Computed values

With HISS, we obtain for Hg2Pd3 (C2/m) a unit cell volume of 169.5 Å³ and a number of atoms in the cell of 10.

With GGA-PBEsol, we obtain for orthorhombic tridymite (SiO2) (C222_1) a unit-cell volume (24 atoms) of 366.1 Å³ and a volume per atom of 15.25 Å³.

With revTPSS, we obtain for Sr4PBiO (I4mm) a unit-cell volume of 413.8 Å³ and a number of atoms in the cell of 14.

With r²SCAN, we obtain for Y3RhPt2Zn3 (P-62m) a unit cell volume (9 atoms) of 173.6 Å³.

With PET-OMat-S (machine-learned potential), we obtain for W4Ag3 (Fmm2) a volume of the unit cell (Z = 4) of 468.4 Å³.

Calculations on Pd2Cu10AuZn3Sb2 (I4/mmm) with r²SCAN yield a cell volume V of 503.3 Å³ and a number of atoms in the cell of 36.

With SevenNet-0 (machine-learned potential), we obtain for ordered LiCl0.5Br0.5 (P-4m2) a cell volume V (4 atoms) of 94.15 Å³ and a volume per atom of 23.54 Å³.

Calculations on Sc3Se4 (R-3m) with r²SCAN+rVV10 yield a unit cell volume (hexagonal axes) of 485.5 Å³ and a number of formula units Z of 3.

Calculations on KLiCdO2 (C2/m) with MACE-MPA-0+D3(BJ) (machine-learned potential) yield a cell volume V of 308.4 Å³ and a number of atoms in the cell of 20.

With r²SCAN, we obtain for Heusler Ni2FeAl a unit-cell volume (Z = 4) of 185.6 Å³.

With r²SCAN+rVV10, we obtain for Rb2NiTiS4 (P-1) a cell volume V of 869.4 Å³ and a number of atoms in the cell of 32.

With DFT-LDA, we obtain for GaAlP2 (C2/m) a cell volume V of 325.3 Å³, a number of formula units Z of 4 and a volume per atom of 20.33 Å³.

With r²SCAN, we obtain for Fe5Pt3 (I-4m2) a conventional cell volume (16 atoms) of 216.1 Å³.

Calculations on Zr8Pd3In (P4/mmm) with r²SCAN yield a volume of the conventional unit cell of 248.9 Å³, a number of formula units Z of 1 and a volume per atom of 20.74 Å³.

With MACE-MPA-0 (machine-learned potential), we obtain for rock-salt LiCl (Fm-3m) a unit-cell volume of 139.3 Å³ and a number of atoms in the cell of 8.

With GGA-PBEsol, we obtain for In3GaAs4 (Cm) a unit-cell volume of 428.1 Å³ and a number of formula units Z of 2.

Calculations on ZrBr4 (I4/mmm) with r²SCAN+rVV10 yield a unit cell volume of 312.2 Å³ and a number of atoms in the cell of 10.

With r²SCAN, we obtain for Y17Ga6CmO36 (Cm) a volume of the conventional unit cell (120 atoms) of 1600 Å³.

Calculations on Fe2GaB2 (P2/m) with OFR2 yield a cell volume of 45.24 Å³ and a number of atoms in the cell of 5.

Calculations on CuZr (Pm-3m) with SevenNet-0 (machine-learned potential) yield a unit cell volume (Z = 1) of 35.06 Å³.

Calculations on FeVO4 (C2/m) with r²SCAN+U yield a unit cell volume of 583.7 Å³ and a number of formula units Z of 8.

With PET-OMat-S (machine-learned potential), we obtain for Ni2AuSn4 (R-3m) a unit cell volume (hexagonal axes) of 427.3 Å³, a number of atoms in the cell of 21 and a volume per atom of 20.35 Å³.

Calculations on Na2LaBiS4 (P2/m) with PET-OMat-S (machine-learned potential) yield a conventional cell volume of 201.0 Å³ and a number of atoms in the cell of 8.

Calculations on FeIr (R-3m) with r²SCAN yield a conventional cell volume (hexagonal axes) of 79.86 Å³, a number of atoms in the cell of 6 and a volume per atom of 13.31 Å³.

Calculations on MoTeSe (R3m) with PET-MAD-S 1.6+D3(BJ) (machine-learned potential) yield a volume of the conventional unit cell (hexagonal axes, 9 atoms) of 204.6 Å³.

Calculations on MoCoB (Pnma) with r²SCAN yield a cell volume V of 120.7 Å³ and a number of atoms in the cell of 12.

With r²SCAN, we obtain for Rh2Pd3Pt2 (P-1) a unit cell volume of 103.7 Å³ and a number of atoms in the cell of 7.

With GGA-PBEsol, we obtain for Nb6Mo2WPt3 (Immm) a unit cell volume (24 atoms) of 393.8 Å³.

Calculations on Tl2SCl4IBr (I4mm) with GGA-PBEsol yield a volume of the unit cell of 492.0 Å³, a number of formula units Z of 2 and a volume per atom of 27.33 Å³.

With r²SCAN, we obtain for Cs2ZrF6 (P-3m1) a cell volume of 176.6 Å³, a number of formula units Z of 1 and a volume per atom of 19.62 Å³.

Calculations on Zn4SSeTe2 (Amm2) with OFR2 yield a unit cell volume of 387.1 Å³ and a number of formula units Z of 2.

Calculations on AgAuO (P4/mmm) with GGA-PBEsol yield a unit-cell volume (Z = 1) of 47.03 Å³.